Calculated properties

Within r2SCAN+rVV10, β-MoTe$_{2}$(001) deposited on HfC(100), coincidence cell 2 is found to have a work of separation (WoS) of 0.518 J/m^2, a shortest nearest-neighbour distance across the interface of 3.04 Å and a contact potential difference Φ(MoTe$_{2}$) − Φ(HfC) of 0.403 eV. Within HSE06 hybrid DFT, O vacancy in Mg2(BO3)F [Pnma] (site 4c at 0.03 0.25 0.86) (remark: further charges may be stable) is found to have a (2+/+) double donor level above the valence band of 2.87 eV, a (2+/+) double donor level below the conduction band of 3.67 eV, a (+/0) donor level above the valence band of 3.32 eV, a (+/0) donor level below the conduction band of 3.22 eV, a (0/2−) transition level above the valence band of 6.23 eV and a (0/2−) transition level below the conduction band of 0.31 eV. A sheet of PtSe2 [R-3m] (1 layer) was studied in HSE06+D3, where its cleavage energy equals 0.3 J/m^2. H$_{2}$NiO$_{2}$ [P-3m1] was studied in r2SCAN+U+rVV10, where its critical temperature for antiferromagnetic order equals 17 K, its magnetic ordering temperature in the mean-field approximation equals 26 K, its θ$_{CW}$ equals 16 K, its magnon bandwidth equals 11 meV and its max. magnon speed equals 0.90 km s⁻¹. Measurements on it find a Néel temperature of 25.75 K (CdI2 type, bulk, adiabatic calorimetry) and a Curie-Weiss temperature of 36 K (Curie-Weiss fit 90-300 K).